Task: estimate the r2SCAN+rVV10 result for SeS7 (No. 2).
Answer: density 2.38 g/cm³, energy above competing phases 22 meV/atom and cohesive energy 2.98 eV/atom

Q: What does r2SCAN+rVV10 give for Cd2GaBi5(10-1) surface (No. 8) (remark: perhaps lowered by a distortion)?
A: The surface energy is 0.5 J/m².

Task: estimate the r2SCAN+rVV10 result for MgInAlTe4 (No. 82).
Answer: energy above hull 0.0 meV/atom, cohesive energy 3.25 eV/atom, density 4.79 g/cm³ and formation energy with spin-orbit coupling -0.642 eV/atom

Q: What does DFT (PBEsol) give for Co4Pt5 (No. 139)?
A: The electron phonon coupling lambda (carriers by spin, minority) is 0.64 and the transport electron phonon coupling (carriers by spin, minority) is 0.62.

Q: What does DFT (r2SCAN) give for NaBC (No. 187)?
A: The nearest neighbours (B–C) is 1.62 Å and the nearest neighbours (Na–B) is 2.64 Å.

Q: What does DFT (r2SCAN) give for PbTi2GeW2O12 (No. 7)?
A: The energy above competing phases is 33 meV/atom.

Q: What does r2SCAN+rVV10 shifted to the HSE06 gap give for KLiCeS3 (P21/m)?
A: The theoretical onset above band gap is 0.24 eV, the onset of direct absorption at 10 per μm is 2.66 eV, the direct absorption at 589 nm is 0.00 per μm and the efficiency of an ideal solar cell 0.5 μm thick by direct absorption is 11.8 %.

Task: estimate the r2SCAN+rVV10 result for cubic PbSe(100) with a tetragonal BaNb4O6(001) overlayer.
Answer: shortest distance across 2.72 Å